First-principles data

With r²SCAN, we obtain for PtTmGe₂ [Immm] an energy of formation of -0.90 eV per atom. With r2SCAN+rVV10, we obtain for IrNiBa₂Si₂ [P4̄m2] an interband ε2 (3 eV) of 9.0 and an interband ε2 (5 eV) of 5.1. Calculations on CdPb₂O₂Br₂ [C2/m] (at T = 300 K) with r2SCAN+rVV10 yield a lattice thermal conductivity within one 100 nm grain (a) of 1.9 W/(m K), a lattice thermal conductivity within one 100 nm grain (b) of 2.4 W/(m K) and a lattice thermal conductivity within one 100 nm grain (c) of 1.1 W/(m K). With r2SCAN+U and HSE06, we obtain for Ni₄Cs₇F₁₅ [P2₁/c] a strongest infrared line of 393 cm-1, a strongest infrared line's intensity of 607 km/mol, a total infrared intensity of 4498 km/mol and a highest polar longitudinal frequency of 469 cm-1. With r²SCAN, we obtain for PtRh₂V₃ [Imma] a volume of 13.7 Å³ per atom. Calculations on a vanadium atom occupying a Zr lattice site in TaZrO₄ [P1̄] (1/6 substitution) with r²SCAN (remark: doubtful) yield a net spin moment of the cell of 0.222 μB. Calculations on AlRh₅Ta₂ [Pbam] with r²SCAN yield an interband ε2 (3 eV) of 32 and an interband ε2 (5 eV) of 11. With r2SCAN+rVV10, we obtain for Mn₃K₆Br₁₄ [P3] a bulk modulus of 12 GPa. With HSE, we obtain for ThCe₂PbGe₄O₁₆ [P1] a calculated band gap of 2.73 eV. With r2SCAN+D3(BJ), we obtain for Sr₂TeI₂ [R3̄m] a bulk modulus of 16 GPa. Calculations on CsO₄Cl [I4/mmm] with r²SCAN yield an energy of formation of -0.73 eV per atom. In the lab, CsO4Cl (rhomb, Pnma) shows a formation enthalpy of -437.2 kJ/mol (298 K). With r²SCAN, we obtain for Ag₂YSr [P4/mmm] a field gradient Vzz (Ag) of -1.98 ×10²¹ V/m² and a field gradient's asymmetry (Ag) of 0.00. With r²SCAN, we obtain for the lanthanum monotelluride/3C-SiC(001) interface an interface energy of 1.38 J/m². Calculations on Ag₄TeO₅ [C2/c] with r²SCAN yield a net moment of 0.00 μB per atom. Calculations on Ce2Pd2Cd [P4/mbm] with r²SCAN yield a volume of 23.8 Å³ per atom. With HSE, we obtain for Sn₂Ni [Fm3̄m] (remark: without LO-TO splitting) a top optical phonon of 167 cm⁻¹. With PBEsol+SOC, we obtain for CsCl-type PdMn (remark: not the ground state) a net moment of 2.19 μB per atom. With r²SCAN, we obtain for Cu₆PdRh [P4/mmm] an interband ε2 (0.5 eV) of 65, an interband ε2 (0.75 eV) of 32, an interband ε2 (1 eV) of 28, an interband ε2 (1.25 eV) of 25, an interband ε2 (1.5 eV) of 24 and an interband ε2 (2 eV) of 18. Calculations on IrNbTa₂ [P4₂/mmc] with r²SCAN yield a wavelength (dip in reflectance) of 720 nm and a reflectance (dip in reflectance) of 61 %. With HSE, we obtain for Cr₃Ge [Pm3̄n] a density of states within about 0.2 eV of the Fermi level of 0.535 states/eV per atom. With r²SCAN, we obtain for CdCu₂SiS₄ [I4̄2m] a highest phonon frequency of 534 cm-1, a highest longitudinal phonon frequency at gamma of 532 cm-1, a mean phonon frequency of 226 cm-1, a Debye temperature of the mean phonon frequency of 434 K, a widest phonon gap of 92 cm-1 and a zero point energy of 42.1 meV/atom. With r²SCAN, we obtain for Ag₃SiCl₂F₆ [C2/m] a states at the Fermi level of 0.31 per eV per atom. Calculations on holes in CaSb₂O₄ [C2/m] with r2SCAN with spin–orbit coupling yield a highest power factor over relaxation time (300 K) of 6.9 ×10¹⁰ W/(m K² s), a highest power factor over relaxation time (600 K) of 20 ×10¹⁰ W/(m K² s) and a highest power factor over relaxation time (900 K) of 32 ×10¹⁰ W/(m K² s). With HSE, we obtain for ordered AgAl₀.₂₅Ga₀.₇₅S₂ [C2] a mean distance from Ga to its 4 nearest neighbours of 2.288 Å and a mean distance from Al to its 4 nearest neighbours of 2.262 Å.